Computed values

formula & space group & functional & result \\
\hline
CuAu$_2$PS$_4$ & P1 & r²SCAN & elastic constant C$_{11}$ 51.6 GPa; elastic constant C$_{12}$ 16.2 GPa; elastic constant C$_{13}$ 27.0 GPa; elastic constant C$_{22}$ 64.4 GPa; elastic constant C$_{23}$ 22.2 GPa; elastic constant C$_{33}$ 45.3 GPa \\
Ti$_2$Pt$_3$Cu$_3$ & R32 & r²SCAN & elastic constant C$_{11}$ 251 GPa; elastic constant C$_{12}$ 123 GPa; elastic constant C$_{13}$ 147 GPa; elastic constant C$_{33}$ 306 GPa; elastic constant C$_{44}$ 57.1 GPa; elastic constant C$_{14}$ 15.3 GPa \\
Co$_5$In$_6$ & Immm & r²SCAN & elastic constant C$_{11}$ 188 GPa; elastic constant C$_{12}$ 62.4 GPa; elastic constant C$_{13}$ 43.5 GPa; elastic constant C$_{22}$ 161 GPa; elastic constant C$_{23}$ 71.3 GPa; elastic constant C$_{33}$ 187 GPa \\
Ni$_3$Pt$_2$ & P$\bar{1}$ & r²SCAN & elastic constant C$_{45}$ -5.3 GPa; elastic constant C$_{46}$ -14.3 GPa; elastic constant C$_{56}$ 3.3 GPa \\
AuZn & I4$_1$/amd & r²SCAN & elastic constant C$_{11}$ 169 GPa; elastic constant C$_{12}$ 145 GPa; elastic constant C$_{13}$ 103 GPa; elastic constant C$_{33}$ 191 GPa; elastic constant C$_{44}$ 33.2 GPa; elastic constant C$_{66}$ 64.3 GPa \\
C14H12ClNO & Pc & r²SCAN+rVV10 & elastic constant C$_{44}$ 6.3 GPa; elastic constant C$_{55}$ 9.8 GPa; elastic constant C$_{66}$ 3.8 GPa; elastic constant C$_{15}$ 8.3 GPa; elastic constant C$_{25}$ -0.7 GPa; elastic constant C$_{35}$ -1.3 GPa \\
Y$_8$AsP$_4$S$_3$ & R$\bar{3}$m & r²SCAN & elastic constant C$_{11}$ 172 GPa; elastic constant C$_{12}$ 44.4 GPa; elastic constant C$_{13}$ 58.8 GPa; elastic constant C$_{33}$ 154 GPa; elastic constant C$_{44}$ 77.5 GPa; elastic constant C$_{14}$ -20.6 GPa \\
stannite Cu$_2$MnSnSe$_4$ & I$\bar{4}$2m & r²SCAN & elastic constant C$_{11}$ 77.6 GPa; elastic constant C$_{12}$ 53.5 GPa; elastic constant C$_{13}$ 51.0 GPa; elastic constant C$_{33}$ 79.4 GPa; elastic constant C$_{44}$ 29.4 GPa; elastic constant C$_{66}$ 32.5 GPa \\
RhIr$_3$Si$_2$ & Pmc2$_1$ & r²SCAN & elastic constant C$_{44}$ 119 GPa; elastic constant C$_{55}$ 166 GPa; elastic constant C$_{66}$ 116 GPa \\
Mg3Pd2Ga4 & C2/m & r²SCAN & elastic constant C$_{46}$ -13.9 GPa \\
K2SmMoO4(PO4) & Ibca & r²SCAN & elastic constant C$_{44}$ 16.2 GPa; elastic constant C$_{55}$ 8.4 GPa; elastic constant C$_{66}$ 25.7 GPa \\
Nb5MoSn2 & P-4m2 & r²SCAN & elastic constant C$_{11}$ 280 GPa; elastic constant C$_{12}$ 137 GPa; elastic constant C$_{13}$ 117 GPa; elastic constant C$_{33}$ 324 GPa; elastic constant C$_{44}$ 53.1 GPa; elastic constant C$_{66}$ 31.9 GPa \\
KLaGeS$_4$ & P2$_1$ & r²SCAN+rVV10 and r²SCAN & elastic constant C$_{46}$ -0.5 GPa \\
ZrMnIr & Imma & r²SCAN & elastic constant C$_{44}$ 112 GPa; elastic constant C$_{55}$ 109 GPa; elastic constant C$_{66}$ 82.5 GPa \\
Cu2ZnB2O6 & P21/c & r²SCAN & elastic constant C$_{44}$ 86.6 GPa; elastic constant C$_{55}$ 49.1 GPa; elastic constant C$_{66}$ 30.3 GPa; elastic constant C$_{15}$ 42.8 GPa; elastic constant C$_{25}$ 45.2 GPa; elastic constant C$_{35}$ 82.4 GPa \\
Sm$_3$TiSb$_5$ & P6$_3$/mcm & r²SCAN+rVV10 & elastic constant C$_{11}$ 128 GPa; elastic constant C$_{12}$ 54.8 GPa; elastic constant C$_{13}$ 38.2 GPa; elastic constant C$_{33}$ 137 GPa; elastic constant C$_{44}$ 34.7 GPa \\
Cu$_7$Zn$_4$Al & P$\bar{1}$ & r²SCAN & elastic constant C$_{44}$ 34.7 GPa; elastic constant C$_{55}$ 56.6 GPa; elastic constant C$_{66}$ 27.9 GPa; elastic constant C$_{14}$ 4.3 GPa; elastic constant C$_{15}$ -9.7 GPa; elastic constant C$_{16}$ -7.1 GPa \\
Pb$_3$GeO$_5$ & P2$_1$ & r²SCAN & elastic constant C$_{11}$ 56.1 GPa; elastic constant C$_{12}$ 23.3 GPa; elastic constant C$_{13}$ 8.1 GPa; elastic constant C$_{22}$ 54.3 GPa; elastic constant C$_{23}$ 15.7 GPa; elastic constant C$_{33}$ 68.7 GPa \\
CaFe$_2$Ga$_9$ & P6/mmm & r²SCAN & elastic constant C$_{11}$ 157 GPa; elastic constant C$_{12}$ 70.6 GPa; elastic constant C$_{13}$ 49.0 GPa; elastic constant C$_{33}$ 106 GPa; elastic constant C$_{44}$ 58.5 GPa \\
Nb$_3$MoRu & Cmcm & r²SCAN & elastic constant C$_{44}$ 85.2 GPa; elastic constant C$_{55}$ 129 GPa; elastic constant C$_{66}$ 84.2 GPa \\
Hf$_4$ZnInC$_2$ & P$\bar{6}$m2 & r²SCAN & elastic constant C$_{11}$ 290 GPa; elastic constant C$_{12}$ 79.6 GPa; elastic constant C$_{13}$ 63.5 GPa; elastic constant C$_{33}$ 237 GPa; elastic constant C$_{44}$ 53.4 GPa \\
ScSe & P6$_3$/mmc & r²SCAN & elastic constant C$_{11}$ 133 GPa; elastic constant C$_{12}$ 61.8 GPa; elastic constant C$_{13}$ 66.7 GPa; elastic constant C$_{33}$ 149 GPa; elastic constant C$_{44}$ 75.9 GPa \\
C$_{16}$H$_{10}$AgClN$_4$O$_6$ & P$\bar{1}$ & r²SCAN+rVV10 & elastic constant C$_{11}$ 25.9 GPa; elastic constant C$_{12}$ 19.3 GPa; elastic constant C$_{13}$ 19.7 GPa; elastic constant C$_{22}$ 26.4 GPa; elastic constant C$_{23}$ 20.0 GPa; elastic constant C$_{33}$ 49.1 GPa \\
TiTaTe$_4$ & P2/m & r²SCAN+rVV10 & elastic constant C$_{44}$ 15.9 GPa; elastic constant C$_{55}$ 15.9 GPa; elastic constant C$_{66}$ 36.6 GPa; elastic constant C$_{15}$ -5.9 GPa; elastic constant C$_{25}$ 5.8 GPa; elastic constant C$_{35}$ -0.1 GPa \\